C13H8N2O5 (P-1)
functional: r2SCAN+rVV10
hole mass (at 15° from a): 19 m_e
hole mass (at 19° from [1−10]): 25 m_e
hole mass (at 8° from the normal to the ab plane): 30 m_e

Zr<sub>2</sub>TiPd<sub>4</sub>Sb<sub>4</sub> (I-42m), absolute temperature 300 K
functional: r2SCAN
frequency below which heat is carried in 100 nm grains (50%): 58 cm-1
frequency below which heat is carried in 100 nm grains (90%): 127 cm-1

SrSnO3 (Imma), interstitial H
functional: r2SCAN with HSE06 band edges
remark: The perfect crystal gains by a distortion that a defect or a carrier set off in another calculation, so it is probably unstable at 0 K, and these numbers are for the undistorted form
transition level above valence band (+1/0): 3.45 eV
transition level below conduction band (+1/0): 0.02 eV

CaS<sub>3</sub>O<sub>10</sub> (P2<sub>1</sub>/c), valence-band holes
functional: r2SCAN with spin–orbit coupling
remark: The holes are so heavy that they may hop rather than move in bands, which the calculation assumes
Seebeck coefficient at 300 K (doping 1e+18 per cm³): 714 μV/K
Seebeck coefficient at 300 K (doping 1e+19 per cm³): 515 μV/K
Seebeck coefficient at 300 K (doping 1e+20 per cm³): 316 μV/K
Seebeck coefficient at 300 K (doping 1e+21 per cm³): 117 μV/K

MgIn<sub>2</sub>(P<sub>2</sub>S<sub>6</sub>)<sub>2</sub> (P2)
functional: r2SCAN+rVV10
volume: 22.1 Å³ per atom

ZnS (P3m1), S<sub>Zn</sub> defect, on the 1b lattice site, (x, y, z) = (1/3, 2/3, 0.13)
functional: r2SCAN with HSE06 band edges
transition level above valence band (+2/+1): 0.35 eV
transition level below conduction band (+2/+1): 3.03 eV
transition level above valence band (+1/0): 0.76 eV
transition level below conduction band (+1/0): 2.63 eV
transition level above valence band (0/-1): 1.97 eV
transition level below conduction band (0/-1): 1.42 eV

Sr<sub>3</sub>Co<sub>2</sub>AmO<sub>8</sub> (P1)
functional: HSE06
remark: In HSE06's run a moment on Co fell from 1.51 to 0.12 μB. In many like cases that we examined, a state that kept its moment lay lower in HSE06, so this gap may be a higher state's, and far off
calculated band gap: 1.77 eV

CuRh<sub>2</sub>Pt (I4/mmm)
functional: PBEsol
lowest optical phonon at the zone centre (negative if imaginary): 168.3 cm⁻¹
resistivity from phonons at 300 K (in the basal plane): 9.488 μΩ cm
resistivity from phonons at 300 K (along c): 24.75 μΩ cm
electron-phonon coupling constant λ: 0.215
electrons' mean free path at 300 K: 9.754 nm

La2MgPd4Ga3 (P-4m2)
functional: r2SCAN
electrons per atom (filled shells, La 5d): 2.0
band centre from the Fermi level (filled shells, La 5d): -2.36 eV
electrons per atom (filled shells, La 4f): 0.2
band centre from the Fermi level (filled shells, La 4f): -1.89 eV
electrons per atom (filled shells, Pd 4d): 9.3
band centre from the Fermi level (filled shells, Pd 4d): -3.43 eV

Pm-3m LaZn(100) on P4/nmm NdSF(001)
functional: r2SCAN+rVV10
shortest distance across: 2.86 Å
interface dipole: -1.51 eV

AlVO<sub>4</sub> (F-43m), at 4.5 gigapascals
functional: GW (G0W0 from PBE)
calculated band gap: 6.64 eV

La2Rh4PtGe3 (P-4m2)
functional: r2SCAN
states at Fermi level with spin-orbit coupling: 0.57 per eV per atom